Computed values

According to r2SCAN, orthorhombic BaLaMg₂ (space group Pmm2) has a real part of the dielectric constant at a wavelength of 633 nm of -6.1 and an imaginary part of the dielectric function at 633 nm of 15. At the r2SCAN level, monoclinic Sr₅Zn₄ (space group C2/m) shows a real part of the dielectric constant at a wavelength of 633 nm of -9.0 and an imaginary part of the dielectric function at 633 nm of 7.1.